First-principles data

- NbCrP [No. 189]: HSE06 calculated energy band gap 0.00 eV
- MnCoNi6 [No. 123]: r²SCAN calculated energy band gap 0.00 eV
- TaSi4N7 [No. 216]: r²SCAN calculated energy band gap 2.18 eV
- TiCo2CuAlGa [No. 25], Pmm2-ordered, unlike-pair fraction 0%: mBEEF calculated energy band gap 0.00 eV
- SmMoN3 [No. 161]: HSE06 (remark: 4f levels left out) calculated energy band gap 2.10 eV
- Hf3In2P2 [R-3m]: r²SCAN calculated energy band gap 0.00 eV
- LaTi2AlC [P4/mmm]: HSE06 calculated energy band gap 0.00 eV
- Ag2AuVS4 [No. 121]: HSE06 calculated energy band gap 0.39 eV